First-principles data

ScZr3Ru4 (space group R-3m), (10-10) surface, 5.3 Å film by vdW-DF-C09 (remark: doubtful: it includes the strain energy of another functional's geometry) -> surface energy 2.76 J/m²
MnO6V3 (space group P1) by r2SCAN+U -> bulk modulus 195 GPa